Simulation summary

Within DD-r²SCANH with spin-orbit coupling, AgZnGaSe3 (#20) is found to have an excess of the smallest direct bandgap over the fundamental bandgap at the DD-r2SCANH level of 0.00 eV.

Zn2TaN3 (#36) was studied in DD-r²SCANH with spin-orbit coupling, where its excess of the smallest direct bandgap over the fundamental bandgap at the DD-r2SCANH level equals 0.07 eV.

BeZrSiO5 (#14) was studied in DD-r²SCANH with spin-orbit coupling, where its excess of the smallest direct bandgap over the fundamental bandgap at the DD-r2SCANH level equals 0.06 eV.

olivine-type NaYGeO4 was studied in DD-r²SCANH with spin-orbit coupling, where its excess of the smallest direct bandgap over the fundamental bandgap at the DD-r2SCANH level equals 0.14 eV.

Within DD-r²SCANH with spin-orbit coupling, AgZn2InS4 (#82) is found to have an excess of the smallest direct bandgap over the fundamental bandgap at the DD-r2SCANH level of 0.00 eV.

Sr5B4TeO14 (P4/mnc) was studied in DD-r²SCANH with spin-orbit coupling, where its excess of the smallest direct bandgap over the fundamental bandgap at the DD-r2SCANH level equals 0.17 eV.

Within DD-r²SCANH with spin-orbit coupling, Ca3Ge4 (#176) is found to have an excess of the smallest direct bandgap over the fundamental bandgap at the DD-r2SCANH level of 0.06 eV.

Within DD-r²SCANH with spin-orbit coupling, ZnAlRhO4 (#74) is found to have an excess of the smallest direct bandgap over the fundamental bandgap at the DD-r2SCANH level of 0.00 eV.

Within DD-r²SCANH with spin-orbit coupling, BaPd2S4 (P21/m) is found to have an excess of the smallest direct bandgap over the fundamental bandgap at the DD-r2SCANH level of 0.18 eV.

ordered Mg0.25Cd0.5Zn0.25Te (#82) was studied in DD-r²SCANH with spin-orbit coupling, where its excess of the smallest direct bandgap over the fundamental bandgap at the DD-r2SCANH level equals 0.00 eV.